DFT results

Crystal & Symmetry & Theory & Result \\
\hline
Li2Mo3Se4 & R-3, No. 148 & r2SCAN & unit-cell volume (hexagonal axes) 1021 Å³; number of formula units Z 6 \\
AuAg5Sn6 & P-3m1 & r2SCAN & unit-cell volume 277.1 Å³; number of atoms in the cell 12 \\
NbW3Co8 & P-4m2 & PBEsol & unit-cell volume (Z = 1) 141.5 Å³ \\
LaMnAlO4 & P4/nmm, No. 129 & r2SCAN+U & unit-cell volume (14 atoms) 168.0 Å³; volume per atom 12.00 Å³ \\
Ti4MgSiC2 & P-6m2 & PET-OMAD-S (machine-learned potential) & unit-cell volume (8 atoms) 110.1 Å³ \\
B19 MoPt & - & N12 & unit-cell volume (4 atoms) 59.90 Å³; volume per atom 14.98 Å³ \\
Li2Mg5Hf10N16 & R-3m, No. 166 & r2SCAN & unit-cell volume (hexagonal axes) 1099 Å³; number of formula units Z 3 \\
MnMoBr5 & C2/m & r2SCAN+U+rVV10 & unit-cell volume 849.5 Å³; number of atoms in the cell 28 \\
NaInTe2 & I4/mcm, No. 140 & PBE+D3 & unit-cell volume (Z = 4) 476.0 Å³ \\
BiSb3Se2Te4 & Cm, No. 8 & PBEsol & unit-cell volume (20 atoms) 610.6 Å³; volume per atom 30.53 Å³ \\
WMo2Al8 & C2/m & r2SCAN & unit-cell volume 327.9 Å³; number of atoms in the cell 22; volume per atom 14.90 Å³ \\
FePd2PtNi4 & Pmmm, No. 47 & HSE06 & unit-cell volume 105.8 Å³; number of formula units Z 1 \\
Tl3MnSn2Te6 & C2/m, No. 12 & r2SCAN+rVV10 & unit-cell volume (24 atoms) 740.6 Å³ \\
beta-ZrSi & Cmcm & PBEsol & unit-cell volume 137.9 Å³; number of atoms in the cell 8; volume per atom 17.24 Å³ \\
Pd2B & Pnnm, No. 58 & HSE06 & unit-cell volume 75.32 Å³; number of atoms in the cell 6 \\
Hf2TiS3Se3 & R3, No. 146 & r2SCAN+rVV10 & unit-cell volume (hexagonal axes) 614.8 Å³; number of atoms in the cell 27; volume per atom 22.77 Å³ \\